DFT results

At the r²SCAN+rVV10 level, W₂Te₃Se (Pm, monoclinic) shows a volume per atom of 25.5 Å3/atom.

According to HSE03, HfVSn (I4/mmm) has a volume per atom of 19.1 Å3/atom.